RaAc2PtO5 [P4/mbm], at 300 K / r2SCAN / median free path (heat carriers) 6.4 nm / median speed (heat carriers) 2.0 km/s / median lifetime (heat carriers) 5.2 ps
orthorhombic LaMg$_{3}$As$_{3}$ (lanthanum magnesium arsenide) [Pnma] / r2SCAN / formation energy -1.1 eV per atom
Na2HoWO4(PO4) [Ibca] / r2SCAN / field gradient Vzz (Na) -1.63 ×10²¹ V/m² / field gradient's asymmetry (Na) 0.44 / quadrupole coupling size (Na) 4.09 MHz / highest NQR line (Na) 2.11 MHz / field gradient Vzz (W) -11.1 ×10²¹ V/m² / field gradient's asymmetry (W) 0.77
LiNb13O33 [C2/m] / HSE06 / electronic permittivity 4.51 / refractive index 2.12 / birefringence 0.102 / reflectance below the gap 0.129 / electronic polarisability 85.1 Å³ per formula unit
monoclinic Rb$_{3}$Sc$_{2}$InS$_{6}$ (rubidium scandium indium sulfide) [C2/m] / r2SCAN+rVV10 shifted to the HSE06 gap / onset of direct absorption at 1 per μm 3.21 eV / calculated onset above band gap 0.40 eV / onset of direct absorption at 10 per μm 3.35 eV / direct absorption at 589 nm 0.00 per μm / efficiency of an ideal solar cell 0.5 μm thick by direct absorption 2.4 %
tetragonal CrMnAs (chromium manganese arsenide) [P4/nmm], (100) face, terminated by CrMnAs over CrMnAs / r2SCAN / work function 4.1 eV
orthorhombic intermetallic AuBi [Cmcm] / r2SCAN (remark: elastically unstable) / elastic constant (C44) 23.3 GPa / elastic constant (C55) 44.3 GPa / elastic constant (C66) -1.1 GPa
(10-11)-oriented hexagonal intermetallic Mn$_{3}$Pd surface [P6$_{3}$/mmc] / r2SCAN / surface energy 1.7 J/m²
Cd2ZnS3 [Cc] / HSE06 / complexity factor of the holes in HSE06 1.7 / hole mass in HSE06, in the lightest direction 0.90 mₑ / hole mass in HSE06, in the heaviest direction 0.97 mₑ / least vertical distance from the holes' band to the next, near its edge, in HSE06 0.01 eV / assured complexity factor of the holes in HSE06 1.7 / assured density-of-states mass of the holes in HSE06 1.34 mₑ
monoclinic S$_{5}$SeSn$_{3}$TaTe$_{2}$ [Pm] / rVV10 / volume 27 Å³ per atom
orthorhombic GeO$_{4}$Sr$_{2}$ [Fddd], at 600 K / r2SCAN / frequency below which heat is carried in 100 nm grains (50%) 64 cm-1 / frequency below which heat is carried in 100 nm grains (90%) 150 cm-1
monoclinic K$_{4}$ThO$_{4}$ (potassium thorium oxide) [C2/m], (20-1) face / r2SCAN / surface energy 0.3 J/m²
MgNiGe [Pnma] / r2SCAN / compliances at 0 K (S11) 7.21 1/TPa / compliances at 0 K (S22) 6.08 1/TPa / compliances at 0 K (S33) 8.11 1/TPa / compliances at 0 K (S12) -0.13 1/TPa / compliances at 0 K (S13) -2.88 1/TPa / compliances at 0 K (S23) -2.83 1/TPa
tetragonal O$_{8}$P$_{2}$SmTb [I-4m2] / r2SCAN (remark: 4f levels left out) / energy above hull 2 meV/atom / density 5.59 g/cm³
bixbyite In$_{2}$O$_{3}$, Hf-W pair (Hf$_\text{In}$–W$_\text{In}$) / r2SCAN (remark: Hf_In–W_In(+4) may not be converged) / transition level above valence band (+4/+3) 1.57 eV
15R-SZn [R3m] / r2SCAN shifted to the HSE06 gap / refractive index at long wavelengths 2.28 / electronic permittivity 5.20 / refractive index at 589 nm 2.37 / birefringence at long wavelengths 0.014 / birefringence at 589 nm 0.016 / Abbe number 20 [expt.: SZn (cubic, F-43m): refractive index = 2.36 (polycrystal, at 600 nm, CVD, hot isostatically pressed, multispectral grade); SZn (wurtzite, P63mc): size of the birefringence = 0.004 (single crystal, at 1400 nm); SZn (zincblende, F-43m): electronic permittivity = 5.07]
cubic Sr$_{2}$CoAlO$_{6}$ (strontium cobalt aluminum oxide) [Fm-3m], (110) face / r2SCAN / surface energy 1.1 J/m²
triclinic Ba$_{2}$Cu$_{2}$CrF$_{12}$ (barium copper chromium fluoride) [P-1] / r2SCAN+U / energy above hull 5 meV/atom / density 4.99 g/cm³
monolayer BiOCl/TiC(100) / r2SCAN+rVV10 / unrelaxed work of separation 0.321 J/m² / spacing 3.172 Å / work function of the contact 4.630 eV / change of vacuum level on adding the sheet -0.068 eV
rhombohedral Yb$_{6}$NpO$_{12}$ (ytterbium neptunium oxide) [R-3] / r2SCAN / energy above hull 0.0 meV/atom / cohesive energy 6.12 eV/atom / density 9.61 g/cm³ / formation energy with spin-orbit coupling -3.505 eV/atom
rhombohedral Cs$_{2}$KMo$_{3}$F$_{12}$ (cesium potassium molybdenum fluoride) [R-3m] / r2SCAN+U / electrons per atom (filled shells, Cs 5p) 6.0 / band centre from the valence band top (filled shells, Cs 5p) -7.27 eV / electrons per atom (filled shells, K 3p) 6.0 / band centre from the valence band top (filled shells, K 3p) -12.04 eV / electrons per atom (filled shells, Mo 4d) 3.8 / band centre from the valence band top (filled shells, Mo 4d) -2.85 eV
VCo [Pm-3m] / r2SCAN / plasma frequency 3.49 eV / rms Fermi velocity 3.67 ×10⁵ m/s / resistivity times mean free path 15.8 ×10⁻¹⁶ Ω m² / spin polarisation of current 30 %
Lu3CmS6 [P21/m] / r2SCAN / volume 22 Å³ per atom
tetragonal BrCs$_{2}$I$_{5}$Tc [I4mm] / r2SCAN+rVV10 shifted to the HSE06 gap / refractive index at long wavelengths 2.26 / electronic permittivity 5.10 / refractive index at 589 nm 2.72 / birefringence at long wavelengths 0.084 / birefringence at 589 nm 0.261 / onset of direct absorption at 1 per μm 2.12 eV
SrN$_{6}$(001) on ZnGa$_{2}$Te$_{4}$(100) / r2SCAN+rVV10 / work of separation 0.614 J/m² / shortest distance across 2.00 Å / interface dipole 0.273 eV
V6MoAl [Amm2] / r2SCAN / shear modulus 50.7 GPa / Young's modulus 140 GPa / Poisson ratio 0.38 / density 6.49 g/cm³ / hydrostatic bulk modulus 192 GPa / universal anisotropy index 0.99
trigonal BaCaCr$_{2}$O$_{8}$ (barium calcium chromium oxide) [P-3m1], electron transport / HSE06+SOC / highest power factor over relaxation time (300 K) 17 ×10¹⁰ W/(m K² s) / highest power factor over relaxation time (600 K) 18 ×10¹⁰ W/(m K² s) / highest power factor over relaxation time (900 K) 17 ×10¹⁰ W/(m K² s)
δ-Al$_{3}$Ni$_{2}$, +1.5% shear strain between [0001] and [11-20] / r2SCAN / lowest optical phonon at the zone centre (negative if imaginary) 207.4 cm⁻¹
rhombohedral intermetallic Nb$_{2}$W$_{5}$ [R-3m] / vdW-DF3-opt2 / volume 16 Å³ per atom
orthorhombic TiIrSi (titanium iridium silicide) [Pnma], (210) face, terminated by Si over Ti / r2SCAN / outer atoms move out from slab middle (Si) 0.01 Å
orthorhombic intermetallic ZrIrIn [Pnma] / r2SCAN / quadrupole coupling size (In) 169 MHz / highest NQR line (In) 26.0 MHz
orthorhombic GeO$_{8}$SiTi$_{2}$ [Pmma] / HSE06 / formation energy -2.7 eV per atom